First-principles data

| compound | symmetry | method | distance to the convex hull [meV atom⁻¹] | cohesive energy [eV atom⁻¹] | electronic DOS g(E$_{F}$) [per eV per atom] | band value of the electronic specific heat coefficient [mJ/(mol K²)] | volumetric mass density [g/cm3] |
|---|---|---|---|---|---|---|---|
| tetragonal La$_{2}$ScAgO | P4/mmm, no. 123 | r2SCAN | 91 | 4.84 | 0.90 | 10.60 | 6.38 |